First-principles data

1. Ti$_5$TaSb$_2$ in P$\bar{4}$m2, no. 115: r2SCAN conventional cell volume (Z = 1) 141.6 Å³
2. ZrRe$_2$O$_8$ in P$\bar{3}$m1, no. 164: PBE+D3(BJ) volume of the unit cell 183.9 Å³, number of atoms in the cell 11
3. GeSiO$_4$ in Imm2, no. 44: PET-MAD-S 1.6 (machine-learned potential) volume of the conventional unit cell 447.2 Å³, number of atoms in the cell 24
4. LiSr$_2$CuO$_4$ in P4/mmm, no. 123: SevenNet-l3i5 (machine-learned potential) unit cell volume (Z = 1) 107.9 Å³, volume per atom 13.48 Å³
5. Na2SeO4 in Fddd: PBE conventional cell volume 818.9 Å³, number of formula units Z 8
6. Cs3Rb2AuBi2 in R-3m: PET-OMat-S (machine-learned potential) unit-cell volume (hexagonal axes) 1138 Å³, number of atoms in the cell 24
7. hexagonal Cu2Co3Pr in P6/mmm: r2SCAN conventional cell volume 88.56 Å³, number of atoms in the cell 6
8. Ag3PtGa3Ge2 in P-62m: SCAN+rVV10 unit-cell volume (9 atoms) 154.6 Å³